DFT results

luzonite-type InGa$_{3}$As$_{4}$, positive charge carriers (holes) by HSE06 with spin–orbit coupling -> highest power factor over relaxation time (300 K) 6.8 ×10¹⁰ W/(m K² s), highest power factor over relaxation time (600 K) 25 ×10¹⁰ W/(m K² s), highest power factor over relaxation time (900 K) 51 ×10¹⁰ W/(m K² s)
GaNi$_{2}$Al in Fm$\bar{3}$m by r2SCAN -> elastic constant C44 119.8 GPa, Poisson's ratio (Hill average) 0.337
Ir$_{5}$Pt$_{3}$ in P4/mmm, under an applied pressure of 5 GPa by PBEsol -> lowest optical phonon at the zone centre (negative if imaginary) 53.56 cm⁻¹
Hf$_{2}$Fe$_{3}$Co in R$\bar{3}$m by r2SCAN -> reflectance (450 nm) 56 %, reflectance (550 nm) 60 %, reflectance (633 nm) 60 %, reflectance (650 nm) 60 %
Hf2V3Ru in P63/mmc by r2SCAN -> unscreened plasma energy of free electrons 2.73 eV, least unscreened plasma energy over polarisations 2.15 eV, lowest plasmon 9.64 eV, plasmonic quality −ε1/ε2 at 633 nm 0.22, sunlight absorbed by an opaque piece 37 %, daylight through a 10 nm film 17 %
Ca2HgGa in Fm-3m, (110) surface by r2SCAN (remark: on (110), N next to Ca, H to Ga) -> energy of NH3's fragments side by side in r2SCAN -1.14 eV
monolayer WSSe (Se side down) on Ta(111) by r²SCAN+rVV10 -> unrelaxed work of separation 1.17 J/m², spacing 2.33 Å, work function of the contact 3.94 eV, change of vacuum level on adding the sheet 0.821 eV
BiVH6 in R-3 by r2SCAN (remark: doubtful) -> density 4.899 g/cm³, lattice constant a 4.840 Å, lattice constant c 13.33 Å